Ba2Cu3As4 [Ibam]; r2SCAN (remark: metallic, and in good metals electrons carry most of the heat); bulk-to-shear modulus ratio 1.81; v_l 4.09 km s⁻¹; v_t 2.31 km s⁻¹; v_m 2.56 km s⁻¹; Debye temperature 272 K; lower limit of lattice thermal conductivity 0.61 W/(m K)
HoPdTl [P-62m]; r2SCAN (remark: metallic, and in good metals electrons carry most of the heat); bulk-to-shear modulus ratio 3.27; v_l 3.32 km s⁻¹; v_t 1.55 km s⁻¹; v_m 1.74 km s⁻¹; Debye temperature 186 K; lower limit of lattice thermal conductivity 0.46 W/(m K)
SrAg5Ge2 [Immm]; r2SCAN (remark: metallic, and in good metals electrons carry most of the heat); bulk-to-shear modulus ratio 3.07; v_l 3.63 km s⁻¹; v_t 1.73 km s⁻¹; v_m 1.95 km s⁻¹; Debye temperature 211 K; lower limit of lattice thermal conductivity 0.52 W/(m K)
CaSc5S6 [C2/m]; r2SCAN (remark: metallic, and in good metals electrons carry most of the heat); bulk-to-shear modulus ratio 1.67; v_l 7.14 km s⁻¹; v_t 4.12 km s⁻¹; v_m 4.57 km s⁻¹; Debye temperature 516 K; lower limit of lattice thermal conductivity 1.2 W/(m K)
CaVSi2O6 [C2/c]; r2SCAN+U; bulk-to-shear modulus ratio 1.80; v_l 7.54 km s⁻¹; v_t 4.26 km s⁻¹; v_m 4.74 km s⁻¹; Debye temperature 629 K; lower limit of lattice thermal conductivity 1.8 W/(m K)
HfRh2Al5 [I4/mmm]; r2SCAN (remark: metallic, and in good metals electrons carry most of the heat); bulk-to-shear modulus ratio 1.57; v_l 5.99 km s⁻¹; v_t 3.52 km s⁻¹; v_m 3.90 km s⁻¹; Debye temperature 468 K; lower limit of lattice thermal conductivity 1.2 W/(m K)
Ba2LaMoO6 [P21/c]; r2SCAN+U; bulk-to-shear modulus ratio 3.11; v_l 5.39 km s⁻¹; v_t 2.56 km s⁻¹; v_m 2.88 km s⁻¹; Debye temperature 340 K; lower limit of lattice thermal conductivity 0.92 W/(m K)
(NH4)2C2O4·H2O [P21212]; r2SCAN+rVV10; bulk-to-shear modulus ratio 2.44; v_l 5.50 km s⁻¹; v_t 2.83 km s⁻¹; v_m 3.17 km s⁻¹; Debye temperature 476 K; lower limit of lattice thermal conductivity 1.6 W/(m K)
BiP3O9 [P21/c]; r2SCAN; bulk-to-shear modulus ratio 2.39; v_l 4.72 km s⁻¹; v_t 2.44 km s⁻¹; v_m 2.73 km s⁻¹; Debye temperature 345 K; lower limit of lattice thermal conductivity 0.96 W/(m K)
NiGeS [Pca21]; r2SCAN; bulk-to-shear modulus ratio 1.46; v_l 6.26 km s⁻¹; v_t 3.75 km s⁻¹; v_m 4.15 km s⁻¹; Debye temperature 503 K; lower limit of lattice thermal conductivity 1.3 W/(m K)
LaYCo2Si4 [Amm2]; r2SCAN (remark: metallic, and in good metals electrons carry most of the heat); bulk-to-shear modulus ratio 1.86; v_l 6.05 km s⁻¹; v_t 3.38 km s⁻¹; v_m 3.77 km s⁻¹; Debye temperature 436 K; lower limit of lattice thermal conductivity 1.1 W/(m K)
Cu2Cr3TiSe8 [R-3m]; r2SCAN (remark: metallic, and in good metals electrons carry most of the heat); bulk-to-shear modulus ratio 2.66; v_l 4.62 km s⁻¹; v_t 2.31 km s⁻¹; v_m 2.59 km s⁻¹; Debye temperature 283 K; lower limit of lattice thermal conductivity 0.69 W/(m K)
LaIr4In6 [I-42m]; r2SCAN (remark: metallic, and in good metals electrons carry most of the heat); bulk-to-shear modulus ratio 3.26; v_l 3.94 km s⁻¹; v_t 1.84 km s⁻¹; v_m 2.07 km s⁻¹; Debye temperature 220 K; lower limit of lattice thermal conductivity 0.54 W/(m K)
O3-sodium cobalt oxide [R-3m]; r2SCAN+U; bulk-to-shear modulus ratio 1.49; v_l 7.70 km s⁻¹; v_t 4.58 km s⁻¹; v_m 5.07 km s⁻¹; Debye temperature 718 K; lower limit of lattice thermal conductivity 2.1 W/(m K)
CaZrBi2 [R-3m]; r2SCAN+rVV10 (remark: metallic, and in good metals electrons carry most of the heat); bulk-to-shear modulus ratio 1.81; v_l 3.53 km s⁻¹; v_t 1.99 km s⁻¹; v_m 2.21 km s⁻¹; Debye temperature 213 K; lower limit of lattice thermal conductivity 0.44 W/(m K)
LaMgAuP2 [P3m1]; r2SCAN; bulk-to-shear modulus ratio 1.89; v_l 4.55 km s⁻¹; v_t 2.54 km s⁻¹; v_m 2.83 km s⁻¹; Debye temperature 301 K; lower limit of lattice thermal conductivity 0.69 W/(m K)